First-principles data

formula; symmetry; functional; formation energy from the elements [eV/atom]
RbKBr2; Fm-3m; r2SCAN; -2.0